Simulation summary

r2SCAN run on HfAuBe (P-62m, hexagonal) finished: average volume per atom = 16 Å^3/atom